First-principles data

1. Ba6TeSe3S2 (No. 12): r²SCAN+rVV10 energy above hull 25 meV/atom, cohesive energy 4.85 eV/atom, density 4.80 g/cm³, formation energy with spin-orbit coupling -2.340 eV/atom
2. BaZnSn2F8 (No. 2): r²SCAN and r²SCAN+rVV10 electronic permittivity 3.05, ionic permittivity 30.4, refractive index 1.75, birefringence 0.108, reflectance below the gap 0.074, electronic polarisability 17.8 Å³ per formula unit